RPA, on RPBE's structures gives a Hf2GeAs3(001) slab (P-4m2) (sites: 1) a RPA adsorption energy of H of -0.34 eV.